Computed values

With r2SCAN, we obtain for As2BaO8Ti in #12 an α_e of 5.23, an electron polaron binding energy E_p of 319 meV and an average LO phonon energy of 57 meV.
Calculations on Al2Ca4O11Si2 in #5 with r2SCAN yield an α_e of 2.58, an electron polaron binding energy E_p of 183 meV, a conduction-band polaron mass of 0.87 m_0 and an average LO phonon energy of 68 meV.
Calculations on Cl3O7Pr3Si2 in #4 with r2SCAN yield an α_e of 4.63, an electron polaron binding energy E_p of 221 meV, a dimensionless Fröhlich hole–phonon coupling constant of 8.61 and an average LO phonon energy of 44 meV.
With r2SCAN, we obtain for tetragonal O4SmV in #141 an α_e of 2.67, an electron polaron binding energy E_p of 169 meV, a conduction-band polaron mass of 2.0 m_0, a dimensionless Fröhlich hole–phonon coupling constant of 5.92 and an average LO phonon energy of 61 meV.